First-principles data

Calculations on a tetragonal CuAlSe2(110)/cubic ZnS(110) junction with DFT-HSE06 yield a valence band offset ΔEv (positive if lower in ZnS) of 1.16 eV.
Calculations on a tetragonal BiOCl(001)/rhombohedral SbI3(01-12) junction with r²SCAN+rVV10 with HSE06 band edges yield a valence band offset ΔEv (positive if lower in SbI3) of -2.09 eV and a conduction band offset ΔEc (positive if lower in SbI3) of -0.917 eV.
Calculations on an orthorhombic YAlO3(001)/orthorhombic GdGaO3(001) junction, coincidence cell 3 with r²SCAN+rVV10 with HSE06 band edges (remark: 4f levels left out) yield a valence band offset ΔEv (positive if lower in GdGaO3) of -0.0678 eV and a conduction band offset ΔEc (positive if lower in GdGaO3) of 1.46 eV.
With r²SCAN+rVV10 with HSE06 band edges, we obtain for a cubic SrSe(100)/cubic CaTe(100) junction a valence band offset ΔEv (positive if lower in CaTe) of -1.20 eV and a conduction band offset ΔEc (positive if lower in CaTe) of -0.280 eV.
Calculations on a tetragonal ZrO2(100)/tetragonal SnO(001) junction with r²SCAN+rVV10 with HSE06 band edges yield a valence band offset ΔEv (positive if lower in SnO) of -2.92 eV and a conduction band offset ΔEc (positive if lower in SnO) of 2.53 eV.
With r²SCAN+rVV10 with HSE06 band edges, we obtain for a monoclinic ZrO2(11-1)/cubic K2PtCl6(100) junction a valence band offset ΔEv (positive if lower in K2PtCl6) of 0.79 eV and a conduction band offset ΔEc (positive if lower in K2PtCl6) of 3.06 eV.
Calculations on a monoclinic ZrS3(001)/orthorhombic Al4CO4(110) junction with r²SCAN+rVV10 with HSE06 band edges yield a valence band offset ΔEv (positive if lower in Al4CO4) of -0.0288 eV and a conduction band offset ΔEc (positive if lower in Al4CO4) of -3.27 eV.
With r²SCAN+rVV10 with HSE06 band edges, we obtain for a cubic PrN(100)/cubic Si(100) junction (remark: 4f levels left out) a valence band offset ΔEv (positive if lower in Si) of -0.394 eV and a conduction band offset ΔEc (positive if lower in Si) of -1.09 eV.
Calculations on a rhombohedral KDyS2(10-14)/tetragonal BaTiO3(210) junction, coincidence cell 4 with r²SCAN+rVV10 with HSE06 band edges (remark: 4f levels left out) yield a valence band offset ΔEv (positive if lower in BaTiO3) of 1.53 eV and a conduction band offset ΔEc (positive if lower in BaTiO3) of 1.41 eV.
With r²SCAN+rVV10 with HSE06 band edges, we obtain for a cubic Mg2Ge(111)/hexagonal K3P(10-10) junction a valence band offset ΔEv (positive if lower in K3P) of 0.497 eV and a conduction band offset ΔEc (positive if lower in K3P) of 0.0454 eV.
With r²SCAN+rVV10 with HSE06 band edges, we obtain for a tetragonal RbAgO(110)/orthorhombic GeSe(100) junction a valence band offset ΔEv (positive if lower in GeSe) of -0.402 eV and a conduction band offset ΔEc (positive if lower in GeSe) of 1.15 eV.
With r²SCAN+rVV10, we obtain for a tetragonal AlInP2(001) [zincblende (100)]/tetragonal ZnSnP2(100) junction, coincidence cell 3 (remark: not checked against measurements) a valence band offset ΔEv (positive if lower in ZnSnP2) of -0.35 eV and a conduction band offset ΔEc (positive if lower in ZnSnP2) of 0.16 eV.
Calculations on a cubic SrF2(111)/hexagonal CdS(10-10) junction with r²SCAN+rVV10 with HSE06 band edges yield a valence band offset ΔEv (positive if lower in CdS) of -3.65 eV and a conduction band offset ΔEc (positive if lower in CdS) of 3.23 eV.
Calculations on a hexagonal BeO(11-20)/rhombohedral RbHoSe2(0001) junction, coincidence cell 2 with r²SCAN+rVV10 with HSE06 band edges (remark: 4f levels left out) yield a valence band offset ΔEv (positive if lower in RbHoSe2) of -6.44 eV and a conduction band offset ΔEc (positive if lower in RbHoSe2) of 0.594 eV.